r²SCAN gives Mg3Sc4O8 (R-3m) (wavelength: 633, thickness: 10) an a* of 29, a b* color value (+ yellow, − blue) of 6, a C*ab of 30, a solar absorptivity of a planar surface of 66 %, a visible light transmission (VLT) at 10 nm film thickness of 94 % and a hyperbolic bandwidth of 0.44 eV. r²SCAN gives ZrRu3B (Pm-3m) a plasma energy ħω_p of 4.61 eV, an RMS Fermi velocity of 5.12 ×10⁵ m/s and an electrical resistivity times electron MFP of 12.7 ×10⁻¹⁶ Ω m². r2SCAN and PBEsol+U gives Cu4FeGe2S7 (C2) (remark: signs depend on the cell's orientation) a piezoelectric charge coefficient d14 of -0.7 pC/N, a piezoelectric charge coefficient d16 of 0.8 pC/N, a piezoelectric charge coefficient d21 of 0.0 pC/N, a piezoelectric charge coefficient d22 of -0.1 pC/N, a piezoelectric charge coefficient d23 of 0.5 pC/N and a piezoelectric charge coefficient d25 of 0.1 pC/N. r2SCAN shifted to the HSE06 gap predicts that MgTiNi2Bi2 (I-42d) has a calculated absorption threshold measured from the band-gap energy of 0.34 eV, an optical absorption edge at 10 μm⁻¹ (direct transitions only) of 0.92 eV, a direct optical absorption coefficient α at λ = 589 nm of 56 per μm and an ideal solar cell efficiency η (thickness L = 0.5 μm, direct absorption) of 9.8 %. PBEsol gives LiMgBi (P63mc) an E_form of -0.4 eV per atom. r²SCAN gives RuRh5Al6 (Immm) a Ru 4d contribution to N(EF) in states per eV per Ru atom of 0.22, a Rh 4d contribution to N(EF) in states per eV per Rh atom of 0.19 and an Al 3p contribution to N(EF) in states per eV per Al atom of 0.070. HSE06 predicts that Ru_i in B-Ta2O5 (remark: further charges may be stable) has a ZPL (e⁻ capture at q = +3) of 2.57 eV, a Franck-Condon shift dFC for capture of an electron by a center of charge +3 of 0.85 eV, an average phonon energy ⟨ħω⟩ for electron trapping at a defect of charge +3 of 68 meV, a lower limit of the Huang-Rhys parameter for electron capture at q = +3 of 12.5, a classical barrier for nonradiative electron capture in the +3 charge state of 0.87 eV and a PL peak position for radiative electron capture by the +3 charge state of 1.72 eV. PBEsol predicts that Ti6PtAg (Pm-3) has a min. optical phonon freq. at Γ (imag. as negative) of 118.6 cm^-1, an electron-phonon mass enhancement parameter λ of 0.591 and a mean free path of electrons at 300 K of 2.769 nm.